When Ce2RhIr (P21/m) is calculated with r²SCAN, the electric field gradient (EFG) Vzz at rhodium nuclei is -13.3 ×10²¹ V/m² and the quadrupole asymmetry parameter for rhodium is 0.45.
When ScTa2Co9 (R-3m, rhombohedral) is calculated with r²SCAN, the electric field gradient (EFG) Vzz at scandium nuclei is 2.77 ×10²¹ V/m², the quadrupole asymmetry parameter for scandium is 0.00, the abs(CQ) for Sc is 14.7 MHz, the highest-frequency Sc NQR line is 3.16 MHz, the electric field gradient (EFG) Vzz at tantalum nuclei is 16.9 ×10²¹ V/m² and the quadrupole asymmetry parameter for tantalum is 0.00.